- HgMgSeTe (P4/mmm): PET-OMat-S (machine-learned potential) conventional cell volume (4 atoms) 103.0 Å³
- B6AsN5 (P31m): r2SCAN conventional cell volume 84.99 Å³, number of atoms in the cell 12
- ordered Si2.5Ge0.5N4 (Cc): GFN1-xTB (tight binding) conventional cell volume (56 atoms) 651.6 Å³, volume per atom 11.64 Å³
- Hf7ZrC2N2 (Pmm2): r2SCAN conventional cell volume 190.2 Å³, number of atoms in the cell 12
- SrAg2S2 (I4/mmm): PBEsol conventional cell volume 204.8 Å³, number of atoms in the cell 10
- Hf2TiNbO8 (P1): PBEsol conventional cell volume 128.9 Å³, number of formula units Z 1
- CsLaZnTe3 (Cmcm): r2SCAN conventional cell volume (Z = 4) 953.3 Å³
- FrFeBr4 (P21/c): r2SCAN+U+rVV10 conventional cell volume (24 atoms) 855.6 Å³, volume per atom 35.65 Å³
- ZnCd3TeSe3 (R3m): LDA conventional cell volume (hexagonal axes) 643.6 Å³, number of formula units Z 3
- MnTiP2 (P-3m1): SevenNet-0 (machine-learned potential) conventional cell volume 58.83 Å³, number of formula units Z 1
- FeMoO4Cl (P4/nmm): r2SCAN conventional cell volume 236.6 Å³, number of atoms in the cell 14
- Ba5Ca (Amm2): r2SCAN conventional cell volume 736.3 Å³, number of formula units Z 2
- K2Ga7Sn (P-4m2): r2SCAN+rVV10 conventional cell volume (10 atoms) 222.5 Å³
- SnGe4O9 (C2): MACE-MPA-0 (machine-learned potential) conventional cell volume (Z = 2) 372.1 Å³
- RbNa5Se3 (P-3m1): r2SCAN conventional cell volume (18 atoms) 516.4 Å³
- NbPtS2Se2 (C2/m): rev-vdW-DF2 conventional cell volume 259.8 Å³, number of formula units Z 2
- CdSbAs (P3m1): HSE06 conventional cell volume 74.76 Å³, number of formula units Z 1
- B4As3P (P-43m): SCAN+rVV10 conventional cell volume 104.4 Å³, number of atoms in the cell 8, volume per atom 13.06 Å³
- GaAl5P6 (Pmm2): PBE conventional cell volume (12 atoms) 250.4 Å³
- Mg2PbZnSe4 (Pm): SCAN conventional cell volume (Z = 1) 216.4 Å³
- BiSO (I4/mmm): r2SCAN conventional cell volume 226.9 Å³, number of atoms in the cell 12
- Pb3SnTi2O9 (Pmm2): r2SCAN conventional cell volume 196.6 Å³, number of atoms in the cell 15
- SrMgPd2Zn (I-4m2): TM conventional cell volume (10 atoms) 204.2 Å³
- Cs3RhH6 (Fm-3m): HSE06 conventional cell volume (40 atoms) 760.7 Å³, volume per atom 19.02 Å³
- Ni5In2Sn (I4/mmm): PET-OMat-S (machine-learned potential) conventional cell volume (Z = 2) 229.4 Å³, volume per atom 14.34 Å³
- rock-salt TiO: PET-OMat-S (machine-learned potential) conventional cell volume (Z = 4) 78.52 Å³, volume per atom 9.815 Å³
- Ag16Ta15TcO48 (P1): r2SCAN conventional cell volume 966.4 Å³, number of atoms in the cell 80
- hawleyite (CdS): SCAN conventional cell volume 201.4 Å³, number of atoms in the cell 8
- CsRbSiTeS2 (C2/m): r2SCAN+rVV10 conventional cell volume 823.9 Å³, number of atoms in the cell 24
- BaHfS3 (Pm-3m): MACE-MPA-0 (machine-learned potential) conventional cell volume 124.6 Å³, number of atoms in the cell 5
- TaIrTe2 (P3m1): r2SCAN+rVV10 conventional cell volume 104.3 Å³, number of formula units Z 1
- D022 VAl3: r2SCAN conventional cell volume (Z = 2) 115.3 Å³, volume per atom 14.41 Å³